Computed values

Crystal	Symmetry	Case	Theory	Remark	Defect formation enthalpy with the Fermi energy at midgap [eV]
tetragonal Cd3HgTe4	P-4m2, No. 115	In_Cd, Wyckoff 2f, x = 0.5, y = 0.5, z = 0.25, most favourable chemical potentials for this defect	r²SCAN+rVV10 with HSE06 band edges	-	-0.03
CaTi2O4-type magnesium aluminium oxide	-	Al_i, in the growth environment that most promotes this defect	r²SCAN with HSE06 band edges	further charges may be stable	4.26
Ag2Al2Se3S	C2	interstitial H, in the growth that favours it most	r²SCAN with HSE06 band edges	-	1.67
monoclinic HgCu2GeSeS3	Cm, No. 8	Va_Se, in the growth environment that most promotes this defect	r²SCAN with HSE06 band edges	-	0.97
tetragonal Ga2GeSe	I-42d, No. 122	Si_Ga, in the growth environment that most promotes this defect	r²SCAN with HSE06 band edges	-	0.93
orthorhombic magnesium selenate (MgSeO4)	Pnma, No. 62	S_O, 4c position, (x, y, z) = (0.12, 0.25, 0.79), μ_i fixed by equilibrium with the crystal's decomposition products	r²SCAN with HSE06 band edges	further charges may be stable	7.25
Cu2HgGeSe2S2	C2	Mg on Cu's site, in the growth that favours it most	r²SCAN with HSE06 band edges	-	0.34
BaGe4O9	P321	O vacancy, site 6g at 0.25 0.51 0.33, in the growth that favours it most	r²SCAN with HSE06 band edges	further charges may be stable	0.32